We ran r2SCAN+rVV10 on orthorhombic barium indate (100) grown on rhombohedral cuprous chromite (1-102) and found that its closest atomic contact across the interface is 1.87 Å. We ran r2SCAN+rVV10 on orthorhombic palladium monogermanide (011) grown on orthorhombic Sr₂PdO₃ (001) and found that its closest atomic contact across the interface is 1.87 Å and its interfacial dipole is 2.37 eV. When rhombohedral nickel(II) sulfide (10-11) grown on tetragonal barium trisulfide (001) is calculated with r2SCAN+rVV10, the closest atomic contact across the interface is 2.17 Å and the interfacial dipole is 0.06 eV. We ran r2SCAN+rVV10 on cubic yttrium monoselenide (100) grown on trigonal Rb₂PtC₂ (10-10) and found that its closest atomic contact across the interface is 3.41 Å and its interfacial dipole is 0.920 eV. When Im-3m Na(110) on Fd-3m Gd2Sn2O7(110) is calculated with r2SCAN+rVV10, the closest atomic contact across the interface is 2.16 Å and the interfacial dipole is -0.914 eV. When P3121 GeO2(10-11) on Fm-3m Li2Se(110) is calculated with r2SCAN+rVV10, the closest atomic contact across the interface is 1.84 Å. When tetragonal CuMnAs (100) grown on trigonal GST (0001) is calculated with r2SCAN+rVV10, the closest atomic contact across the interface is 2.54 Å and the interfacial dipole is -0.51 eV. When tetragonal pentaniobium trisilicide (110) grown on cubic lithium iodide (110) is calculated with r2SCAN+rVV10, the closest atomic contact across the interface is 2.86 Å and the interfacial dipole is 1.24 eV. We ran r2SCAN+rVV10 on orthorhombic IrGe (101) grown on indium monoselenide (0001) [P-6m2] and found that its closest atomic contact across the interface is 2.56 Å and its interfacial dipole is 0.50 eV. We ran r2SCAN+rVV10 on P4/mbm V3B2(100) on P4/nmm NdOBr(001) and found that its closest atomic contact across the interface is 2.69 Å and its interfacial dipole is 0.428 eV. We ran r2SCAN+rVV10 on cubic tantalum nitride (100) grown on tetragonal Ba₂OTe (001) and found that its closest atomic contact across the interface is 2.89 Å and its interfacial dipole is 0.858 eV. We ran r2SCAN+rVV10 on P63/mmc Cr2AlC(0001) on Pmc21 ScAlN2(100) [wurtzite (11-20)] and found that its closest atomic contact across the interface is 2.10 Å and its interfacial dipole is 0.91 eV. We ran r2SCAN+rVV10 on titanium disilicide (021) [Cmcm] grown on cubic magnesium oxide (100) and found that its closest atomic contact across the interface is 1.82 Å and its interfacial dipole is 2.07 eV. When cubic MgAg (100) grown on rhombohedral gallium borate (10-14) is calculated with r2SCAN+rVV10, the closest atomic contact across the interface is 1.93 Å and the interfacial dipole is -1.22 eV. We ran r2SCAN+rVV10 on Immm V3B4(001) on Pnnm FeSe2(010), fit 3 and found that its closest atomic contact across the interface is 2.37 Å and its interfacial dipole is -0.544 eV. We ran r2SCAN+rVV10 on P6/mmm YCo5(0001) on Fm-3m Mg2Si(111) and found that its closest atomic contact across the interface is 2.29 Å and its interfacial dipole is 1.23 eV.